Calculated properties

vdW-DF-C09 predicts that the neutral Ga_P defect (site 3 of 6) in In2Ga2P3As (No. 6) (vs. pure elements, 32 atoms/cell) (remark: doubtful: it includes the strain energy of another functional's geometry) has a defect formation enthalpy ΔHf of 1.9 eV. DFT-PBEsol gives TlPb2 (No. 164) an incompressibility of 43 GPa.